Compound	Space group	Method	Result
Y2In3Ga3As8	P3m1	DFT-r2SCAN	unit cell volume 440.6 Å³; number of formula units Z 1
triclinic C7H5Br2NO2	P-1	r2SCAN+D3(BJ)-ATM	unit cell volume 414.1 Å³; number of atoms in the cell 34
triclinic TaRh4Pt2	P1	DFT-r2SCAN	unit cell volume (Z = 2) 204.8 Å³; volume per atom 14.63 Å³
orthorhombic ScPb	Pnma	DFT-r2SCAN	unit cell volume 201.9 Å³; number of formula units Z 4; volume per atom 25.24 Å³
monoclinic La3Ru2In3	C2/m	DFT-r2SCAN	unit cell volume 413.3 Å³; number of atoms in the cell 16
orthorhombic La2MnN4	Pnma	DFT-r2SCAN	unit cell volume 401.5 Å³; number of atoms in the cell 28
YTa2N4	Pnma	DFT-r2SCAN	unit cell volume (Z = 4) 327.9 Å³
monoclinic YSc4AlN6	P2/m	PET-MAD-S 1.6 (machine-learned potential)	unit cell volume 137.2 Å³; number of formula units Z 1
trigonal MgAl2Si2	P-3m1	LAK	unit cell volume (Z = 1) 95.27 Å³
RbLiWO4	I-4	DFT-r2SCAN	unit cell volume 261.0 Å³; number of formula units Z 2; volume per atom 18.65 Å³
Ba2Au	Fm-3m	r2SCAN+SOC	unit cell volume 494.4 Å³; number of formula units Z 4
L10 FePt	P4/mmm	MEAM (force field)	unit cell volume (Z = 1) 26.67 Å³
palladium	-	rSCAN	unit cell volume 59.75 Å³; number of atoms in the cell 4
cubic BaHg	Pm-3m	DFT-PBEsol	unit cell volume (Z = 1) 68.11 Å³
Al4LaY	F-43m	DFT-PBEsol	unit cell volume 501.2 Å³; number of formula units Z 4
MoOCl2	C2/m	DFT (LDA)	unit cell volume (Z = 4) 285.8 Å³